First-principles data

formula & space group & functional & result \\
\hline
monoclinic Mg$_2$Ni$_{10}$As$_3$P & #5 & PET-OMat-S (machine-learned potential) & cell volume V 423.3 Å³; number of formula units Z 2 \\
tetragonal YPt$_2$Si$_2$ & #129 & PET-OMat-S (machine-learned potential) & cell volume V 173.7 Å³; number of atoms in the cell 10; volume per atom 17.37 Å³ \\
monoclinic Cu$_2$CdGeTe$_2$Se$_2$ & #5 & DFT (r2SCAN) & cell volume V 412.5 Å³; number of formula units Z 2; volume per atom 25.78 Å³ \\
9R-BaGeO3 & R-3m & DFT (r2SCAN) & cell volume V (hexagonal axes) 587.8 Å³; number of formula units Z 9 \\
orthorhombic LiNpHfS$_4$ & #74 & DFT (r2SCAN) & cell volume V 670.9 Å³; number of formula units Z 4; volume per atom 23.96 Å³ \\
tetragonal Ag$_2$HgGeS$_4$ & #121 & vdW-DF & cell volume V 404.2 Å³; number of atoms in the cell 16 \\
rock-salt YAs & #225 & r2SCAN+rVV10 & cell volume V 195.6 Å³; number of formula units Z 4 \\
ScAt3 & Cmcm & HSE06+D3(BJ) & cell volume V (16 atoms) 586.2 Å³ \\
monoclinic As$_2$Te$_2$S & #14 & r2SCAN+rVV10 & cell volume V (Z = 4) 565.2 Å³; volume per atom 28.26 Å³ \\
tetragonal TaNb$_2$V & #123 & DFT (r2SCAN) & cell volume V 68.80 Å³; number of formula units Z 1; volume per atom 17.20 Å³ \\
cubic NbFeCo$_4$ & #216 & PET-OMat-S (machine-learned potential) & cell volume V 293.8 Å³; number of atoms in the cell 24 \\
trigonal Ca$_2$LaS$_3$ & #164 & DFT-LDA & cell volume V (Z = 1) 133.9 Å³ \\
orthorhombic La$_4$SbSe$_2$S & #69 & DFT (PBEsol) & cell volume V (64 atoms) 1807 Å³ \\
mullite-type PbAlO(BO$_3$) & - & DFT (r2SCAN) & cell volume V (28 atoms) 324.8 Å³; volume per atom 11.60 Å³ \\
tetragonal Ga$_4$NAs$_2$Sb & #121 & DFT-LDA & cell volume V (16 atoms) 320.0 Å³ \\
orthorhombic NaHfO(AsO$_4$) & #33 & DFT (r2SCAN) & cell volume V 994.6 Å³; number of formula units Z 8 \\